Calculations on the Sr-Zn-Al compound SrZn2Al5 [Immm] with DFT-r2SCAN yield a Sr-site Vzz of 1.48 ×10²¹ V/m², a strontium electric field gradient (EFG) asymmetry parameter of 1, a Sr NQCC (absolute value) of 10.9 MHz, a highest pure quadrupole resonance frequency of strontium of 1.66 MHz, a Zn-site Vzz of 1.33 ×10²¹ V/m² and a zinc electric field gradient (EFG) asymmetry parameter of 0.63.